Simulation summary

* Zn₂TeS (#8): r2SCAN + spin-orbit coupling S (undoped, τ ∝ 1/DOS, 900 K) -835 μV/K
* CsAu(NH₃) (#15): HSE06 + spin-orbit coupling S (undoped, τ ∝ 1/DOS, 600 K) 225 μV/K, S (undoped, τ ∝ 1/DOS, 900 K) 184 μV/K